Task: estimate the r²SCAN result for Cs3Au2F [Cmcm].
Answer: energy above hull 50 meV/atom, cohesive energy 2.78 eV/atom, density 5.64 g/cm³ and formation energy with spin-orbit coupling -1.105 eV/atom